1. Ca3 S4 Sn1 (Pmn2$_{1}$): r2SCAN meta-GGA conventional cell volume 380.3 Å³, number of formula units Z 2
2. Pt1 Rb2 (Fm-3m): r2SCAN meta-GGA (remark: doubtful: two programs disagree under PBEsol) unit cell volume (12 atoms) 487.3 Å³
3. Co1 Cu2 (P-3m1): r2SCAN meta-GGA unit cell volume 67.20 Å³, number of atoms in the cell 6
4. Cs1 In1 S4 Sn1 (P-1): DFT (PBE) unit cell volume (14 atoms) 425.3 Å³
5. WMoS3Se (P3m1): DFT-LDA volume of the conventional unit cell 105.3 Å³, number of formula units Z 1
6. Co2AlNi (P-6m2): MACE-MPA-0 (machine-learned potential) volume of the unit cell (Z = 1) 46.43 Å³, volume per atom 11.61 Å³
7. Cr3 N1 Pd1 (Pm-3m): r2SCAN meta-GGA (remark: doubtful) unit cell volume (Z = 1) 55.46 Å³, volume per atom 11.09 Å³
8. Al1 Lu1 O6 Sc2 (R3): DFT (PBE) volume of the conventional unit cell (hexagonal axes, 30 atoms) 348.2 Å³
9. B1 Cl4 Cu1 (P-42c): r2SCAN+rVV10 cell volume V 251.3 Å³, number of atoms in the cell 12, volume per atom 20.94 Å³
10. manganese(II) sulfide (Amm2): r2SCAN meta-GGA volume of the conventional unit cell (Z = 6) 253.9 Å³
11. hexagonal-diamond Ge (P63/mmc): DFT (PBEsol) cell volume V 93.82 Å³, number of atoms in the cell 4
12. Ba1 In2 Sb2 (P6$_{3}$/mmc): r2SCAN+rVV10 conventional cell volume 353.2 Å³, number of atoms in the cell 10, volume per atom 35.32 Å³
13. Hg1 K2 S1 Se3 Si1 (Cm): r2SCAN meta-GGA unit cell volume (16 atoms) 456.2 Å³
14. Ba3 O5 Zn2 (P4/mmm): r2SCAN meta-GGA cell volume (Z = 1) 170.9 Å³
15. Ba1 Pb2 Sb2 (R3m): r2SCAN+rVV10 cell volume (hexagonal axes, 15 atoms) 555.8 Å³
16. Ag3 Ba4 Ge20 (Pm-3n): vdW-DF2 unit cell volume (Z = 2) 1493 Å³
17. Gd1 In3 (Pm-3m): PBE0 volume of the unit cell (4 atoms) 99.92 Å³
18. BaPtIn2 (Cmcm): r2SCAN meta-GGA cell volume V 433.8 Å³, number of atoms in the cell 16
19. barium peroxide (Immm): DFT (PBEsol) unit cell volume (Z = 2) 106.7 Å³, volume per atom 17.78 Å³
20. cuprite copper(I) oxide: PBE+D3(BJ) conventional cell volume 78.13 Å³, number of atoms in the cell 6
21. Mo3 Nb1 S8 (Pmm2): PBE+D3(BJ) volume of the unit cell (Z = 1) 210.4 Å³
22. ordered Ta$_{0.25}$Nb$_{0.75}$Ir$_{2}$ (P1): PET-OMat-S (machine-learned potential) cell volume V 187.4 Å³, number of atoms in the cell 12, volume per atom 15.62 Å³
23. NaCl-type cesium bromide: DFT-LDA volume of the unit cell 352.5 Å³, number of atoms in the cell 8
24. F12 Na2 Os1 Ru1 (C2): DFT (PBEsol) cell volume V 473.4 Å³, number of formula units Z 2, volume per atom 14.80 Å³